Computed values

r²SCAN+rVV10 predicts that Hg3In2S6 (R3) has a mean electron mass of 0.15 electron masses. DFT (r2SCAN) gives cubic Am1 Ir1 O6 Ra2 (Fm-3m) a mean Bader charge (Ra) of 1.62 e, a mean Bader charge (Am) of 2.10 e, a mean Bader charge (Ir) of 1.88 e and a mean Bader charge (O) of -1.20 e.